Simulation summary

When cesium molybdenum oxide (CsMo2O6) (Cmmm, no. 65) is calculated with r²SCAN, the magnetization M is 0.0 μB per atom. We ran r²SCAN on AgAu (Pmma) (on the lattice of PdAu) and found that its lowest zone-center optical phonon frequency (negative if imaginary) is 60.73 cm-1.